NiPbF6 (space group R-3)
functional: r²SCAN
formation energy: -2.16 eV per atom

La6OsO12 (space group R-3)
functional: r²SCAN
formation energy: -3.21 eV per atom

Bi8TiF6 (space group P4/nmm)
functional: r²SCAN
formation energy: -1.63 eV per atom

La2Y3Ta2O12 (space group C2/m)
functional: SevenNet-l3i5 (machine-learned potential)
formation energy: -3.30 eV per atom

NaC2O2 (space group C2/m)
functional: GGA-PBEsol
formation energy: -1.04 eV per atom

TiVW2 (space group F-43m)
functional: r²SCAN
formation energy: -0.04 eV per atom

Nb2C (space group Pnma)
functional: SCAN
formation energy: -0.57 eV per atom
expt.: Nb2C (phase not stated): formation enthalpy -45.4 kcal/mol (298 K)

BaAgAlGe2 (space group I-4m2)
functional: r²SCAN
formation energy: -0.38 eV per atom

CuGaOS (space group P2_1/c)
functional: r²SCAN
formation energy: -1.07 eV per atom

GeSi13 (space group R3m)
functional: r2SCAN+rVV10
formation energy: 0.00 eV per atom

VNi2Zn (space group P4/mmm)
functional: SCAN
remark: doubtful: it includes the strain energy of another functional's geometry
formation energy: -0.23 eV per atom

ordered Cd0.8Zn0.2S (space group I-4)
functional: r²SCAN
formation energy: -0.84 eV per atom

Ca2IrSi3 (space group Fmmm)
functional: r²SCAN
formation energy: -0.67 eV per atom

NiV2O6·4H2O (space group C2/c)
functional: r2SCAN+U
formation energy: -1.52 eV per atom

Cs2RbCrCl6 (space group Fm-3m)
functional: r2SCAN+U+rVV10
formation energy: -1.98 eV per atom

Ge7C (space group Amm2)
functional: DFT-LDA
formation energy: 0.34 eV per atom

Mg4VO5 (space group I4/m)
functional: r2SCAN+U+rVV10
formation energy: -2.86 eV per atom

PtIrO4 (space group Cmmm)
functional: r²SCAN
formation energy: -0.76 eV per atom

Cs3Cr2Cl7 (space group I4/mmm)
functional: r2SCAN+U+rVV10
formation energy: -1.87 eV per atom

Zr4Co3Al16 (space group P4/mmm)
functional: r²SCAN
formation energy: -0.47 eV per atom

Mg2Sn3O8 (space group P6_3mc)
functional: HSE
formation energy: -1.98 eV per atom

HfSnO4 (space group Pmc2_1)
functional: PBE0
formation energy: -2.54 eV per atom

WRu2Cu (space group P4/mmm)
functional: mBEEF
formation energy: 0.23 eV per atom

TiVGe (space group Pmm2)
functional: WC
remark: doubtful: it includes the strain energy of another functional's geometry
formation energy: -0.48 eV per atom

BaPdS3 (space group P63/mmc)
functional: r²SCAN
formation energy: -1.12 eV per atom

TlICl6 (space group R-3m)
functional: SevenNet-l3i5 (machine-learned potential)
formation energy: -0.39 eV per atom

K3NbO4 (space group I4/mmm)
functional: MACE-MPA-0 (machine-learned potential)
formation energy: -1.86 eV per atom

TiNbN2 (space group P4/mmm)
functional: r²SCAN
formation energy: -1.52 eV per atom

MgSb2H4F16 (space group P-1)
functional: r2SCAN+rVV10
formation energy: -2.41 eV per atom

Fr2ZrO3 (space group Cmce)
functional: GGA-PBEsol
formation energy: -2.36 eV per atom

Nd3Tb3CrBiTe (space group P-6), non-spin-polarized
functional: r²SCAN
formation energy: -0.51 eV per atom

Y4Au3Zn (space group Pmm2)
functional: r²SCAN
formation energy: -0.80 eV per atom